Simulation summary

orthorhombic Lu2FeC4 in Ibam, No. 72 by r2SCAN -> energy above hull 5 meV/atom, cohesive energy 6.60 eV/atom, states at Fermi level 0.018 per eV per atom, unenhanced Sommerfeld coefficient 0.28 mJ/(mol K²), density 8.96 g/cm³
Zr5AuIn4 in P4/mmm by r2SCAN -> energy above hull 7 meV/atom, cohesive energy 4.61 eV/atom, states at Fermi level 0.55 per eV per atom, unenhanced Sommerfeld coefficient 12.9 mJ/(mol K²), density 8.62 g/cm³, formation energy with spin-orbit coupling -0.472 eV/atom